Simulation summary

Zr2Rh2In (space group P4/mbm, no. 127) was studied in r2SCAN, where its unit cell volume (Z = 2) equals 186.7 Å³ and its volume per atom equals 18.67 Å³.
Within r2SCAN, Eu2SnS4 (space group Pbam, no. 55) is found to have a conventional cell volume of 339.8 Å³, a number of atoms in the cell of 14 and a volume per atom of 24.27 Å³.
Pb4ZnS2Se3 (space group R-3m) was studied in r2SCAN, where its volume of the unit cell (hexagonal axes) equals 780.3 Å³ and its number of atoms in the cell equals 30.
Within N12, Sc3SnTe2 (space group Immm) is found to have a volume of the conventional unit cell of 288.4 Å³, a number of formula units Z of 2 and a volume per atom of 24.04 Å³.
IrCu2Zn (space group P4/nmm) was studied in r2SCAN, where its unit cell volume (8 atoms) equals 101.5 Å³ and its volume per atom equals 12.69 Å³.
Within r2SCAN+rVV10, (NH4)2B12H12 (space group Fm-3, no. 202) is found to have a cell volume of 1240 Å³ and a number of atoms in the cell of 136.
MgCd3Hg2Se6 (space group P3m1, no. 156) was studied in AM05, where its unit cell volume equals 341.7 Å³ and its number of formula units Z equals 1.
Y6Zn23 (space group Fm-3m, no. 225) was studied in r2SCAN, where its unit cell volume equals 1984 Å³, its number of atoms in the cell equals 116 and its volume per atom equals 17.10 Å³.